First-principles data

With PBEsol+DMFT at 600 K, we obtain for Li$_{2}$MgFeO$_{4}$ (lithium magnesium iron oxide) (P2/c) a magnetic-ion share of the DMFT DOS at the gap edge where that share is smaller (0 if gapless or if a wide band sets the gap) of 44 %.
Calculations on the point defect Li$_{Mg}$ in AgMgVO$_{4}$ (silver magnesium vanadium oxide) (Pnma) with r²SCAN with HSE06 band edges (remark: further charges may be stable) yield a N$_{unpaired}$ (q = 0) of 1 and a N$_{unpaired}$ (q = -1) of 0.00.